Calculated properties

- Pt4Zn7Ga (P-1): r2SCAN distance to the convex hull 95 meV per atom, atomisation energy per atom 3.42 eV per atom, total density of states (TDOS) at E_F 0.26 per eV per atom, band-structure Sommerfeld coefficient γ_band 7.4 mJ/(mol K²), mass density 12.18 g/cm^3, formation energy E_f calculated with spin–orbit coupling (SOC) -0.410 eV per atom
- Zn4Au8Ba (I4/mmm, No. 139): r2SCAN distance to the convex hull 57 meV per atom, atomisation energy per atom 3.04 eV per atom, total density of states (TDOS) at E_F 0.28 per eV per atom, band-structure Sommerfeld coefficient γ_band 8.6 mJ/(mol K²), mass density 13.83 g/cm^3, formation energy E_f calculated with spin–orbit coupling (SOC) -0.320 eV per atom
- CrCeRb2O4 (P-3m1, No. 164): r2SCAN+U distance to the convex hull 175 meV per atom, total density of states (TDOS) at E_F 0.39 per eV per atom, band-structure Sommerfeld coefficient γ_band 7.28 mJ/(mol K²), mass density 5.52 g/cm^3
- In2ZrSc (Cmmm, No. 65): r2SCAN distance to the convex hull 10 meV per atom, atomisation energy per atom 4.11 eV per atom, total density of states (TDOS) at E_F 0.50 per eV per atom, band-structure Sommerfeld coefficient γ_band 4.68 mJ/(mol K²), mass density 6.87 g/cm^3
- Ta3Ca2Na2O10 (I4/mmm, No. 139): r2SCAN distance to the convex hull 73 meV per atom, atomisation energy per atom 6.42 eV per atom, total density of states (TDOS) at E_F 0.09 per eV per atom, band-structure Sommerfeld coefficient γ_band 3.4 mJ/(mol K²), mass density 6.21 g/cm^3, formation energy E_f calculated with spin–orbit coupling (SOC) -2.969 eV per atom
- CaCo5Si3 (Cmcm): r2SCAN distance to the convex hull 56 meV per atom, atomisation energy per atom 4.77 eV per atom, total density of states (TDOS) at E_F 0.43 per eV per atom, band-structure Sommerfeld coefficient γ_band 9.09 mJ/(mol K²), mass density 5.65 g/cm^3
- Ag3Pd2 (P21/m, No. 11): r2SCAN distance to the convex hull 72 meV per atom, atomisation energy per atom 3.37 eV per atom, total density of states (TDOS) at E_F 0.40 per eV per atom, band-structure Sommerfeld coefficient γ_band 4.65 mJ/(mol K²), mass density 10.76 g/cm^3
- Ti2RhSn (P4/mmm): r2SCAN distance to the convex hull 81 meV per atom, atomisation energy per atom 5.06 eV per atom, total density of states (TDOS) at E_F 0.59 per eV per atom, band-structure Sommerfeld coefficient γ_band 5.52 mJ/(mol K²), mass density 7.87 g/cm^3, formation energy E_f calculated with spin–orbit coupling (SOC) -0.543 eV per atom
- In5IrPu (P4/mmm, No. 123): r2SCAN distance to the convex hull 0.0 meV per atom, atomisation energy per atom 3.65 eV per atom, total density of states (TDOS) at E_F 0.52 per eV per atom, band-structure Sommerfeld coefficient γ_band 8.54 mJ/(mol K²), mass density 10.33 g/cm^3, formation energy E_f calculated with spin–orbit coupling (SOC) -0.437 eV per atom
- CuMnNbS4 (Imma): r2SCAN distance to the convex hull 41 meV per atom, atomisation energy per atom 4.55 eV per atom, total density of states (TDOS) at E_F 0.36 per eV per atom, band-structure Sommerfeld coefficient γ_band 5.88 mJ/(mol K²), mass density 4.37 g/cm^3
- CrV2B2 (P4/mbm, No. 127): r2SCAN distance to the convex hull 20 meV per atom, atomisation energy per atom 5.76 eV per atom, total density of states (TDOS) at E_F 0.27 per eV per atom, band-structure Sommerfeld coefficient γ_band 3.20 mJ/(mol K²), mass density 6.17 g/cm^3
- SnPtS3 (Pnma, No. 62): r2SCAN+rVV10 distance to the convex hull 101 meV per atom, atomisation energy per atom 4.20 eV per atom, total density of states (TDOS) at E_F 0.07 per eV per atom, band-structure Sommerfeld coefficient γ_band 0.75 mJ/(mol K²), mass density 6.58 g/cm^3, formation energy E_f calculated with spin–orbit coupling (SOC) -0.439 eV per atom
- LaMg5Ga3 (Cmcm): r2SCAN distance to the convex hull 93 meV per atom, atomisation energy per atom 2.59 eV per atom, total density of states (TDOS) at E_F 0.36 per eV per atom, band-structure Sommerfeld coefficient γ_band 7.65 mJ/(mol K²), mass density 3.84 g/cm^3
- GaInCa (C2/m, No. 12): r2SCAN distance to the convex hull 58 meV per atom, atomisation energy per atom 2.98 eV per atom, total density of states (TDOS) at E_F 0.37 per eV per atom, band-structure Sommerfeld coefficient γ_band 2.61 mJ/(mol K²), mass density 5.16 g/cm^3
- La3RhIn3Si2 (P-62m): r2SCAN distance to the convex hull 78 meV per atom, atomisation energy per atom 4.52 eV per atom, total density of states (TDOS) at E_F 0.28 per eV per atom, band-structure Sommerfeld coefficient γ_band 5.94 mJ/(mol K²), mass density 7.02 g/cm^3
- Ce2NBr (P63/mmc): r2SCAN distance to the convex hull 3 meV per atom, atomisation energy per atom 5.16 eV per atom, total density of states (TDOS) at E_F 0.35 per eV per atom, band-structure Sommerfeld coefficient γ_band 3.32 mJ/(mol K²), mass density 7.03 g/cm^3
- AlRhLa4 (F-43m, No. 216): r2SCAN distance to the convex hull 7 meV per atom, atomisation energy per atom 4.60 eV per atom, total density of states (TDOS) at E_F 0.93 per eV per atom, band-structure Sommerfeld coefficient γ_band 13.14 mJ/(mol K²), mass density 6.47 g/cm^3
- YNiZn3 (P21/m): r2SCAN distance to the convex hull 87 meV per atom, atomisation energy per atom 2.96 eV per atom, total density of states (TDOS) at E_F 0.62 per eV per atom, band-structure Sommerfeld coefficient γ_band 7.30 mJ/(mol K²), mass density 6.83 g/cm^3
- Y3InO (C2/c): r2SCAN distance to the convex hull 70 meV per atom, atomisation energy per atom 5.04 eV per atom, total density of states (TDOS) at E_F 0.39 per eV per atom, band-structure Sommerfeld coefficient γ_band 4.60 mJ/(mol K²), mass density 5.49 g/cm^3
- Sc3Mg4Ag (P4/mmm): r2SCAN distance to the convex hull 25 meV per atom, atomisation energy per atom 2.80 eV per atom, total density of states (TDOS) at E_F 0.70 per eV per atom, band-structure Sommerfeld coefficient γ_band 13.28 mJ/(mol K²), mass density 3.22 g/cm^3
- TiRhCu (I4mm): r2SCAN distance to the convex hull 31 meV per atom, atomisation energy per atom 5.19 eV per atom, total density of states (TDOS) at E_F 0.35 per eV per atom, band-structure Sommerfeld coefficient γ_band 2.49 mJ/(mol K²), mass density 8.63 g/cm^3
- Mn2Rh3Pt3 (Pmmm): r2SCAN distance to the convex hull 21 meV per atom, atomisation energy per atom 5.37 eV per atom, total density of states (TDOS) at E_F 0.72 per eV per atom, band-structure Sommerfeld coefficient γ_band 13.52 mJ/(mol K²), mass density 14.53 g/cm^3, formation energy E_f calculated with spin–orbit coupling (SOC) -0.390 eV per atom
- Co5TbP3 (Pnma, No. 62): r2SCAN distance to the convex hull 0.0 meV per atom, total density of states (TDOS) at E_F 0.38 per eV per atom, band-structure Sommerfeld coefficient γ_band 8.01 mJ/(mol K²), mass density 8.35 g/cm^3, total moment (4f moments not included) 0.00 μB per formula unit
- Ga2Ni5La (Immm, No. 71): r2SCAN distance to the convex hull 113 meV per atom, atomisation energy per atom 4.41 eV per atom, total density of states (TDOS) at E_F 0.53 per eV per atom, band-structure Sommerfeld coefficient γ_band 10.08 mJ/(mol K²), mass density 8.15 g/cm^3
- PtCoMoV (Pmmm, No. 47): r2SCAN distance to the convex hull 102 meV per atom, atomisation energy per atom 5.41 eV per atom, total density of states (TDOS) at E_F 0.55 per eV per atom, band-structure Sommerfeld coefficient γ_band 5.16 mJ/(mol K²), mass density 12.32 g/cm^3, formation energy E_f calculated with spin–orbit coupling (SOC) -0.240 eV per atom
- IrCu2Cl8 (P-1, No. 2): r2SCAN+rVV10 distance to the convex hull 12 meV per atom, atomisation energy per atom 3.12 eV per atom, total density of states (TDOS) at E_F 0.43 per eV per atom, band-structure Sommerfeld coefficient γ_band 11.0 mJ/(mol K²), mass density 4.17 g/cm^3, formation energy E_f calculated with spin–orbit coupling (SOC) -0.734 eV per atom
- In2Ni3Mg (Cmmm, No. 65): r2SCAN distance to the convex hull 55 meV per atom, atomisation energy per atom 3.56 eV per atom, total density of states (TDOS) at E_F 0.51 per eV per atom, band-structure Sommerfeld coefficient γ_band 7.14 mJ/(mol K²), mass density 8.12 g/cm^3
- Sn2Mg (Fddd, No. 70): r2SCAN distance to the convex hull 169 meV per atom, atomisation energy per atom 2.71 eV per atom, total density of states (TDOS) at E_F 0.43 per eV per atom, band-structure Sommerfeld coefficient γ_band 3.06 mJ/(mol K²), mass density 5.83 g/cm^3, formation energy E_f calculated with spin–orbit coupling (SOC) 0.042 eV per atom
- Sc3PdZn8 (R3m): r2SCAN distance to the convex hull 16 meV per atom, atomisation energy per atom 2.75 eV per atom, total density of states (TDOS) at E_F 0.50 per eV per atom, band-structure Sommerfeld coefficient γ_band 14.0 mJ/(mol K²), mass density 6.72 g/cm^3
- Ca2Ir3Ge4 (Cmce): r2SCAN distance to the convex hull 92 meV per atom, atomisation energy per atom 5.18 eV per atom, total density of states (TDOS) at E_F 0.57 per eV per atom, band-structure Sommerfeld coefficient γ_band 12.15 mJ/(mol K²), mass density 9.96 g/cm^3, formation energy E_f calculated with spin–orbit coupling (SOC) -0.606 eV per atom
- Mg3Au2In (P4/mmm): r2SCAN distance to the convex hull 29 meV per atom, atomisation energy per atom 2.85 eV per atom, total density of states (TDOS) at E_F 0.30 per eV per atom, band-structure Sommerfeld coefficient γ_band 4.26 mJ/(mol K²), mass density 8.36 g/cm^3, formation energy E_f calculated with spin–orbit coupling (SOC) -0.465 eV per atom
- Ga5CuY (P4/mmm, No. 123): r2SCAN distance to the convex hull 55 meV per atom, atomisation energy per atom 3.51 eV per atom, total density of states (TDOS) at E_F 0.34 per eV per atom, band-structure Sommerfeld coefficient γ_band 5.67 mJ/(mol K²), mass density 6.65 g/cm^3